First-principles data

Compound  Space group  Method  Result
PdNi7Fe4  #2  r2SCAN meta-GGA  3d-projected electron count per Fe site in the occupied bands 6.6; centre of gravity of the occupied Fe 3d states with respect to the Fermi energy -3.35 eV; 3d-projected electron count per Ni site in the occupied bands 8.8; centre of gravity of the occupied Ni 3d states with respect to the Fermi energy -2.29 eV; 4d-projected electron count per Pd site in the occupied bands 9.3; centre of gravity of the occupied Pd 4d states with respect to the Fermi energy -3.92 eV
Rh5Sr8  #221  r2SCAN meta-GGA  color coordinate L* 75; color coordinate a* 6; CIE 1976 b* coordinate 7; chroma in the CIE L*a*b* colour space 9